According to r2SCAN+rVV10, CsRbLiSb (space group P21/m) (remark: doubtful) has a directionally averaged hole effective mass (harmonic mean) of 2.054 m₀.

At the DFT-r2SCAN level, MoN3Y (space group Cmcm, orthorhombic) shows a conduction-band density-of-states effective mass of 2.3 m₀, a conduction band effective density of states Nc at 300 K of 8.9e+19 cm⁻³, an energy separation to the next conduction band of 0.83 eV, a mh* of 0.94 m₀, a valence-band density-of-states effective mass of 1.8 m₀ and an effective density of states for holes at T = 300 K of 6.1e+19 cm⁻³.

According to DFT-r2SCAN, tellurium (space group P3_121, trigonal) has a crystal density of 5.82 g/cm3, a signed distance to the hull of all other phases (positive above) of 0 meV/atom and a cohesive energy of 2.27 eV per atom. In experiments on it, the density is 6.25 g/cm³ (hexagonal-rhombohedral) and the cohesive energy is 197 kJ/mol (heat of atomisation).

At the r2SCAN+rVV10 level, the La2O2Te(101)/MoO3(100) interface shows a W_sep of 0.860 J/m2, a shortest interatomic distance across the interface of 2.39 Å and an interface dipole potential of -4.05 eV.